[GGA-PBEsol] InPt2Sc2 [P42/mnm]: unit cell volume = 371.8 Å³, number of atoms in the cell = 20
[PET-OMAD-S+D3(BJ) (machine-learned potential)] HfF2I2 [Cmmm]: unit cell volume (10 atoms) = 293.5 Å³, volume per atom = 29.35 Å³